Calculations on anatase-type tantalum oxynitride (TaON) with r²SCAN yield a 50 K vibrational entropy of 4.2 J/(mol K), a 100 K vibrational entropy of 15.6 J/(mol K), a 200 K vibrational entropy of 39.3 J/(mol K), a 298 K vibrational entropy of 59.1 J/(mol K), a 600 K vibrational entropy of 102.6 J/(mol K) and a 1000 K vibrational entropy of 138.6 J/(mol K).
Calculations on MgTiF6 (R-3) with r²SCAN yield a 50 K vibrational entropy of 11.2 J/(mol K), a 100 K vibrational entropy of 44.8 J/(mol K), a 200 K vibrational entropy of 116.8 J/(mol K), a 298 K vibrational entropy of 175.2 J/(mol K), a 600 K vibrational entropy of 298.4 J/(mol K) and a 1000 K vibrational entropy of 396.0 J/(mol K).
Calculations on FeNbS₅ (P2₁/m) with r2SCAN+rVV10 yield a 50 K vibrational entropy of 13.3 J/(mol K), a 100 K vibrational entropy of 49.0 J/(mol K), a 200 K vibrational entropy of 124.6 J/(mol K), a 298 K vibrational entropy of 182.7 J/(mol K), a 600 K vibrational entropy of 296.8 J/(mol K) and a 1000 K vibrational entropy of 384.3 J/(mol K).
Experiment gives LiCl (Fm-3m) a standard entropy of 59.3 J/(mol K) (powder, 298.15 K, low-temperature calorimetry). With r²SCAN, we obtain for rock-salt lithium chloride (LiCl) (Fm3̄m) a 50 K vibrational entropy of 3.4 J/(mol K), a 100 K vibrational entropy of 16.0 J/(mol K), a 200 K vibrational entropy of 40.8 J/(mol K), a 298 K vibrational entropy of 58.4 J/(mol K), a 600 K vibrational entropy of 91.8 J/(mol K) and a 1000 K vibrational entropy of 117.0 J/(mol K).
With r²SCAN, we obtain for LiAl(CN₂)₂ (Pbcn) a 50 K vibrational entropy of 2.4 J/(mol K), a 100 K vibrational entropy of 16.8 J/(mol K), a 200 K vibrational entropy of 61.6 J/(mol K), a 298 K vibrational entropy of 104.8 J/(mol K), a 600 K vibrational entropy of 206.4 J/(mol K) and a 1000 K vibrational entropy of 294.4 J/(mol K).
Calculations on CaZnP (C2/m) with r²SCAN yield a 50 K vibrational entropy of 7.2 J/(mol K), a 100 K vibrational entropy of 27.6 J/(mol K), a 200 K vibrational entropy of 65.4 J/(mol K), a 298 K vibrational entropy of 92.4 J/(mol K), a 600 K vibrational entropy of 142.5 J/(mol K) and a 1000 K vibrational entropy of 180.3 J/(mol K).
With r²SCAN, we obtain for CaFe2O4-type BaHo₂O₄ a 50 K vibrational entropy of 15.4 J/(mol K), a 100 K vibrational entropy of 51.8 J/(mol K), a 200 K vibrational entropy of 121.8 J/(mol K), a 298 K vibrational entropy of 176.4 J/(mol K), a 600 K vibrational entropy of 288.4 J/(mol K) and a 1000 K vibrational entropy of 375.2 J/(mol K).
Calculations on SrO₃ (Aea2) with r²SCAN yield a 50 K vibrational entropy of 9.6 J/(mol K), a 100 K vibrational entropy of 30.4 J/(mol K), a 200 K vibrational entropy of 68.4 J/(mol K), a 298 K vibrational entropy of 97.6 J/(mol K), a 600 K vibrational entropy of 158.0 J/(mol K) and a 1000 K vibrational entropy of 206.4 J/(mol K).
Calculations on CaZn₂P₂ (P3̄m1) with r²SCAN yield a 50 K vibrational entropy of 11.5 J/(mol K), a 100 K vibrational entropy of 44.5 J/(mol K), a 200 K vibrational entropy of 105.5 J/(mol K), a 298 K vibrational entropy of 149.0 J/(mol K), a 600 K vibrational entropy of 232.5 J/(mol K) and a 1000 K vibrational entropy of 295.5 J/(mol K).
Calculations on Hf₂FeNiBi₂ (I4̄2d) with r²SCAN yield a 50 K vibrational entropy of 24.0 J/(mol K), a 100 K vibrational entropy of 76.8 J/(mol K), a 200 K vibrational entropy of 160.2 J/(mol K), a 298 K vibrational entropy of 216.0 J/(mol K), a 600 K vibrational entropy of 318.0 J/(mol K) and a 1000 K vibrational entropy of 393.6 J/(mol K).
With r2SCAN+rVV10, we obtain for CsPt2Se3 (R-3m) a 50 K vibrational entropy of 43.8 J/(mol K), a 100 K vibrational entropy of 100.2 J/(mol K), a 200 K vibrational entropy of 184.8 J/(mol K), a 298 K vibrational entropy of 240.6 J/(mol K), a 600 K vibrational entropy of 342.6 J/(mol K) and a 1000 K vibrational entropy of 418.8 J/(mol K).
Calculations on KPt₂Se₃ (R3̄m) with r2SCAN+rVV10 yield a 50 K vibrational entropy of 33.0 J/(mol K), a 100 K vibrational entropy of 86.4 J/(mol K), a 200 K vibrational entropy of 170.4 J/(mol K), a 298 K vibrational entropy of 225.6 J/(mol K), a 600 K vibrational entropy of 327.6 J/(mol K) and a 1000 K vibrational entropy of 403.2 J/(mol K).
With r²SCAN, we obtain for Hg₂Mo₂O₇ (P1̄) a 50 K vibrational entropy of 43 J/(mol K), a 100 K vibrational entropy of 102 J/(mol K), a 200 K vibrational entropy of 202 J/(mol K), a 298 K vibrational entropy of 280 J/(mol K), a 600 K vibrational entropy of 444 J/(mol K) and a 1000 K vibrational entropy of 578 J/(mol K).
With r²SCAN, we obtain for CaTiTeO₆ (P312) a 50 K vibrational entropy of 9.0 J/(mol K), a 100 K vibrational entropy of 36.0 J/(mol K), a 200 K vibrational entropy of 99.0 J/(mol K), a 298 K vibrational entropy of 157.5 J/(mol K), a 600 K vibrational entropy of 288.9 J/(mol K) and a 1000 K vibrational entropy of 396.9 J/(mol K).
With r2SCAN+rVV10, we obtain for AuTa₂F₁₂ (P1̄) a 50 K vibrational entropy of 64 J/(mol K), a 100 K vibrational entropy of 158 J/(mol K), a 200 K vibrational entropy of 312 J/(mol K), a 298 K vibrational entropy of 426 J/(mol K), a 600 K vibrational entropy of 660 J/(mol K) and a 1000 K vibrational entropy of 844 J/(mol K).
With r2SCAN+rVV10, we obtain for Ag₂MgSnSe₄ (I4̄2m) a 50 K vibrational entropy of 74.4 J/(mol K), a 100 K vibrational entropy of 153.6 J/(mol K), a 200 K vibrational entropy of 266.4 J/(mol K), a 298 K vibrational entropy of 340.8 J/(mol K), a 600 K vibrational entropy of 476.8 J/(mol K) and a 1000 K vibrational entropy of 577.6 J/(mol K).
Calculations on BaCaTe4 (P4/nbm) with r2SCAN+rVV10 yield a 50 K vibrational entropy of 54.0 J/(mol K), a 100 K vibrational entropy of 127.2 J/(mol K), a 200 K vibrational entropy of 220.8 J/(mol K), a 298 K vibrational entropy of 278.4 J/(mol K), a 600 K vibrational entropy of 382.2 J/(mol K) and a 1000 K vibrational entropy of 458.4 J/(mol K).
With r2SCAN+rVV10, we obtain for ordered Ga₀.₅Al₀.₅Te (P6̄m2) a 50 K vibrational entropy of 13.6 J/(mol K), a 100 K vibrational entropy of 31.6 J/(mol K), a 200 K vibrational entropy of 58.4 J/(mol K), a 298 K vibrational entropy of 76.4 J/(mol K), a 600 K vibrational entropy of 110.0 J/(mol K) and a 1000 K vibrational entropy of 135.2 J/(mol K).
Calculations on CaSnS2F (P4/nmm) with r2SCAN+rVV10 yield a 50 K vibrational entropy of 12.5 J/(mol K), a 100 K vibrational entropy of 44.5 J/(mol K), a 200 K vibrational entropy of 105.0 J/(mol K), a 298 K vibrational entropy of 148.5 J/(mol K), a 600 K vibrational entropy of 231.5 J/(mol K) and a 1000 K vibrational entropy of 294.5 J/(mol K).
With r²SCAN, we obtain for KSn₂(PO₄)₃ (R3̄) a 50 K vibrational entropy of 25 J/(mol K), a 100 K vibrational entropy of 86 J/(mol K), a 200 K vibrational entropy of 211 J/(mol K), a 298 K vibrational entropy of 317 J/(mol K), a 600 K vibrational entropy of 558 J/(mol K) and a 1000 K vibrational entropy of 765 J/(mol K).
With r²SCAN, we obtain for Ca₃TeO₆ (calcium orthotellurate) (R3̄) a 50 K vibrational entropy of 7 J/(mol K), a 100 K vibrational entropy of 36 J/(mol K), a 200 K vibrational entropy of 113 J/(mol K), a 298 K vibrational entropy of 182 J/(mol K), a 600 K vibrational entropy of 332 J/(mol K) and a 1000 K vibrational entropy of 454 J/(mol K).
With r2SCAN+rVV10, we obtain for Ba₂MnAs₂ (Ibam) a 50 K vibrational entropy of 34.0 J/(mol K), a 100 K vibrational entropy of 89.0 J/(mol K), a 200 K vibrational entropy of 164.0 J/(mol K), a 298 K vibrational entropy of 211.5 J/(mol K), a 600 K vibrational entropy of 297.0 J/(mol K) and a 1000 K vibrational entropy of 360.5 J/(mol K).
With r2SCAN+U, we obtain for LiCrCl₄ (Imma) a 50 K vibrational entropy of 14.4 J/(mol K), a 100 K vibrational entropy of 49.2 J/(mol K), a 200 K vibrational entropy of 119.4 J/(mol K), a 298 K vibrational entropy of 171.0 J/(mol K), a 600 K vibrational entropy of 270.0 J/(mol K) and a 1000 K vibrational entropy of 345.6 J/(mol K).
With r²SCAN, we obtain for double perovskite Sr₂ScTaO₆ (P2₁/c) a 50 K vibrational entropy of 16 J/(mol K), a 100 K vibrational entropy of 61 J/(mol K), a 200 K vibrational entropy of 152 J/(mol K), a 298 K vibrational entropy of 225 J/(mol K), a 600 K vibrational entropy of 379 J/(mol K) and a 1000 K vibrational entropy of 502 J/(mol K).